Simulation summary

Within HSE06, the scandium gallium sulfide Sc$_3$GaS$_6$ [Cmc2$_1$] is found to have a calculated electronic band gap of 2.55 eV.
Within HISS, cubic silicon diarsenide (with r2SCAN cell and atomic positions) is found to have a calculated electronic band gap of 0.00 eV.
half-Heusler ZrPdPb [F-43m] was studied in HSE06, where its calculated electronic band gap equals 0.52 eV.
Within PBEsol+D3, the (010) surface of Ca5S4Se [C2/m] (8.0 Å film) is found to have a calculated electronic band gap of 2.25 eV.
Within r2SCAN, intermetallic Ba$_2$Pt$_6$ZnSn [C2/m] is found to have a calculated electronic band gap of 0.00 eV.
Within GLLB-SC, GeAs$_4$STe$_6$ [P-3m1] ((0001) in-plane biaxial strain of +1%) is found to have a calculated electronic band gap of 0.52 eV.
Within HSE06, KBiSn2Br8 [P2/m] is found to have a calculated electronic band gap of 2.26 eV.
ClF$_8$B [Amm2] was studied in r²SCAN+rVV10, where its calculated electronic band gap equals 2.80 eV.
Within r2SCAN, the samarium bismuth oxide SmBi$_3$O$_6$ [P2$_1$/c] (remark: 4f levels left out) is found to have a calculated electronic band gap of 2.73 eV.
Within HISS, the lutetium scandium boride Lu$_3$ScB$_8$ [P6/mmm] is found to have a calculated electronic band gap of 0.00 eV.
Mn$_2$HPO$_3$F$_2$ [Pnma] was studied in HSE06, where its calculated electronic band gap equals 5.88 eV.
Within PBEsol, the titanium silver fluoride TiAgF$_6$ [P-1] ((001) in-plane biaxial strain of +1%) is found to have a calculated electronic band gap of 0.21 eV.
Within HSE06, intermetallic PdNi$_4$ [I4/m] (remark: doubtful: it relaxed to a cell whose proportions differ from the given one's by over 8%) is found to have a calculated electronic band gap of 0.00 eV.
Within HSE06, C$_9$H$_{11}$N$_3$O$_2$ [Cc] is found to have a calculated electronic band gap of 3.84 eV.
Within B1WC, the indium aluminum nitride In$_2$AlN$_3$ [P3m1] (at p = 15 GPa) is found to have a calculated electronic band gap of 1.65 eV.
Within r2SCAN, intermetallic Ti$_{12}$Zn$_3$Ga [P4/mmm] is found to have a calculated electronic band gap of 0.00 eV.